cubic Sr3BaS4 (Pm-3m, No. 221)
functional: r²SCAN
unit-cell volume: 233.7 Å³
number of formula units Z: 1
volume per atom: 29.21 Å³

HgCd3S3Se (P3m1)
functional: AM05
unit-cell volume: 208.8 Å³
number of formula units Z: 1

AlBAs2 (R3m)
functional: GGA-PBEsol
unit-cell volume (hexagonal axes): 218.1 Å³
number of atoms in the cell: 12

monoclinic SnLa6Sb2Te3 (C2/m, No. 12)
functional: r2SCAN+rVV10
unit-cell volume: 828.7 Å³
number of formula units Z: 2

monoclinic TiZrSe2Te2 (P2/m, No. 10)
functional: rev-vdW-DF2
unit-cell volume: 160.8 Å³
number of atoms in the cell: 6

Y2Ag2Te (Amm2)
functional: GGA-PBEsol
unit-cell volume (10 atoms): 255.3 Å³

rhombohedral Bi3Au8La (R3m, No. 160)
functional: r²SCAN
unit-cell volume (hexagonal axes, Z = 3): 787.7 Å³

BaCaRu2O6 (I-42m)
functional: GGA-PBE
unit-cell volume: 251.5 Å³
number of atoms in the cell: 20